Calculated properties

Within r2SCAN, Sc$_{3}$HgN [Pm$\bar{3}$m, no. 221] is found to have a net moment of 0.0 μB per atom.

LiBi$_{3}$O$_{4}$Cl$_{2}$ [Amm2, no. 38] was studied in r2SCAN, where its net moment equals 0.0 μB per atom.